Simulation summary

Task: estimate the r2SCAN meta-GGA result for TiRhAl2 (P3m1).
Answer: ⟨ρλ⟩ (orientational average) 10.04 10⁻¹⁶ Ω m², ρλ figure of merit for basal-plane transport 8.862 10⁻¹⁶ Ω m², ρ × λ parallel to the c axis 13.65 10⁻¹⁶ Ω m², VRH Poisson's ratio 0.292, polycrystalline longitudinal sound velocity 6.138 km s⁻¹ and S-wave velocity of the polycrystalline material 3.325 km s⁻¹